DFT results

Within DFT (r2SCAN), PaSiSe (Pnma) is found to have a magnetic moment of 0.00 μB/formula unit.

Within hybrid DFT (HSE06), CoCuNi$_{2}$ (P2/m, no. 10) (remark: doubtful: the cell isn't fully relaxed; another spin order may be lower) is found to have a total spin moment of 3.65 μB per formula unit.

Within r2SCAN+U, CaMo$_{2}$O$_{4}$ (Cm, no. 8) is found to have a total magnetic moment of 1.00 μB per formula unit.

NiFe (R$\bar{3}$m, no. 166) was studied in DFT-PBE, where its total magnetic moment equals 3.25 μB per formula unit.

Cr$_{2}$HfVN$_{4}$ (R3m, no. 160) was studied in hybrid DFT (HSE06) (remark: another spin order may be lower), where its magnetic moment equals 7.01 μB/formula unit.

Li$_{2}$TiN$_{2}$ (Ibca, no. 73) was studied in DFT (r2SCAN), where its total spin moment equals 0.00 μB/formula unit.

Within DFT (r2SCAN), ZnTe2O5 (Pbcn) is found to have a total magnetic moment of 0.00 μB/formula unit.

MnCu$_{5}$ (Cmmm, no. 65) was studied in DFT-PBEsol, where its total spin moment equals 3.79 μB/formula unit.

ZnNiS$_{2}$ (Pc, no. 7) was studied in DFT (r2SCAN), where its magnetic moment equals 0.00 μB/formula unit.

Within DFT-PBEsol, CoAgCu$_{5}$ (R3m, no. 160) (remark: another spin order may be lower) is found to have a magnetic moment of 1.53 μB per formula unit.

Within DFT (r2SCAN), MgIrBr$_{6}$ (C2, no. 5) is found to have a total spin moment per formula unit of 1.00 μB.

ScHfFeRu (F$\bar{4}$3m, no. 216) was studied in DFT (r2SCAN), where its magnetic moment equals 0.00 μB/formula unit.

Ta3C2 (Cmcm) was studied in DFT (r2SCAN), where its magnetic moment equals 0.00 μB per formula unit.

Within rVV10, Sn$_{2}$V$_{2}$Te$_{5}$ (P$\bar{3}$m1, no. 164) (remark: another spin order may be lower) is found to have a net moment of 4.18 μB per formula unit.

Within DFT (r2SCAN), Pd$_{5}$Se$_{4}$ (P2, no. 3) is found to have a magnetic moment of 0.00 μB per formula unit.

Sc$_{2}$NiAlO$_{6}$ (R3, no. 146) was studied in DFT (r2SCAN) (remark: another spin order may be lower), where its magnetic moment equals 1.0 μB per formula unit.

Mn$_{15}$CrO$_{24}$ (R$\bar{3}$, no. 148) was studied in r2SCAN+U, where its magnetic moment per formula unit equals 63.00 μB.

Within DFT-PBE, CoCu$_{2}$Al$_{2}$ (R3m, no. 160) (remark: another spin order may be lower) is found to have a total magnetic moment per formula unit of 0.93 μB.

Within DFT-PBE, CaLa3Sb2Te3 (P63/mcm) is found to have a net moment of 0.00 μB/formula unit.

Within DFT (r2SCAN), Ti$_{2}$SiN$_{4}$ (Imma, no. 74) is found to have a net magnetic moment of 0.00 μB per formula unit.

Co$_{3}$Pd (P$\bar{6}$m2, no. 187) was studied in BEEF-vdW, where its net moment equals 5.55 μB per formula unit.

Ba2GdInTe5 (Cmc21) was studied in vdW-DF-cx (remark: in its own antiferromagnetic order), where its net magnetic moment per formula unit equals 0.00 μB.

Ni$_{8}$AgAu (P2/m, no. 10) was studied in hybrid DFT (HSE06) (remark: doubtful: the cell isn't fully relaxed; another spin order may be lower), where its net moment equals 7.16 μB per formula unit.

Na$_{4}$NiO$_{4}$ (Cmcm, no. 63) was studied in DFT (r2SCAN), where its net moment per formula unit equals 0.00 μB.